Computed values

[r2SCAN] aluminum fluoride oxide (P41212): shortest Al–O distance = 1.77 Å, shortest Al–F distance = 1.85 Å
[r2SCAN] Co24Al5 (I-43m): shortest Co–Co distance = 2.26 Å, shortest Co–Al distance = 2.48 Å
[r²SCAN+U+rVV10] NaCuPuCl6 (P-31c): shortest Cu–Cl distance = 2.53 Å, shortest Pu–Cl distance = 2.62 Å, shortest Na–Cl distance = 2.76 Å
[r²SCAN+rVV10] C9H10N2OS (P21): shortest C–H distance = 1.08 Å, shortest C–N distance = 1.17 Å, shortest C–C distance = 1.38 Å, shortest O–S distance = 1.46 Å